| formula | symmetry | case | functional | remark | result |
|---|---|---|---|---|---|
| P3Sc7 | P63mc, no. 186 | (20-21) slab | DFT (r2SCAN) | - | surface energy 1.38 J/m2 |
| AgNi2Sn | P63/mmc, no. 194 | - | DFT (LDA) | - | density of states within about 0.2 eV of the Fermi level 0.608 states/eV per atom |
| Mg2Rh5AgB2 | P4/mbm | - | DFT (r2SCAN) | - | unscreened plasma energy of free electrons 4.56 eV; least unscreened plasma energy over polarisations 2.48 eV; lowest plasmon 15.25 eV; plasmonic quality −ε1/ε2 at 633 nm 0.18; sunlight absorbed by an opaque piece 39 %; daylight through a 10 nm film 25 % |
| CaMg6O8Zn | P4/mmm, no. 123 | calculated at 300 K | DFT (r2SCAN) | - | lattice thermal conductivity 12 W/(m K); isotopically pure lattice thermal conductivity 12 W/(m K); lattice thermal conductivity in 100 nm grains 6.4 W/(m K); lattice thermal diffusivity 3.6 mm²/s; isochoric heat capacity 3.22 MJ/(m³ K); heat capacity weighted anharmonic linewidth percent of frequency 2.1 |
| AtBr2F | Cmc21, no. 36 | - | rVV10 | - | lowest optical phonon at the zone centre (negative if imaginary) 32.01 cm⁻¹ |
| HgMgTe2 | I-42d, no. 122 | Hg vacancy defect, at the chemical potential limit most favorable to the defect | r²SCAN+rVV10 with HSE06 band edges | further charges may be stable | formation energy with Fermi level at valence band top (charge +4) 1.96 eV; formation energy with Fermi level at valence band top (charge +3) 1.57 eV; formation energy with Fermi level at valence band top (charge +2) 1.50 eV; formation energy with Fermi level at valence band top (charge 0) 2.00 eV; formation energy with Fermi level at valence band top (charge -1) 2.27 eV; formation energy with Fermi level at valence band top (charge -2) 2.94 eV |
| Cs2H5N | Cm, no. 8 | (010) slab, 6.6-Å-thick slab | sX-LDA | - | calculated band gap 2.92 eV |
| gamma''-NbNi3 | - | uniaxial strain ε = +2% along [001] | PET-OMat-S (machine-learned potential) | - | lowest optical phonon at the zone centre (negative if imaginary) 162.3 cm⁻¹ |
| AuRu2Y3 | P4/mmm, no. 123 | (110) slab, 12.0-Å-thick slab | r²SCAN+D3(BJ)+SOC | - | work function 3.62 eV |
| Cs3CuF7 | P4/mbm, no. 127 | - | hybrid DFT (HSE06) | - | sizes of the largest moments within atomic spheres (Cu) 0.54 μB; sizes of the largest moments within atomic spheres (F) 0.14 μB |
| Cd2Gd3Pd3Sn | Amm2, no. 38 | - | DFT (PBEsol) | - | density of states within about 0.4 eV of the Fermi level 0.870 states/eV per atom; spin polarisation near the Fermi level -24.07 %; largest spin moment on one atom 7.027 μB; energy of mixing from GdPdSn and GdPdCd in the P-62m structure 7.775 meV/atom |
| Cs4F7Y | C2/m, no. 12 | - | DFT (r2SCAN) | - | nearest neighbours (Y–F) 2.15 Å; nearest neighbours (Cs–F) 2.87 Å |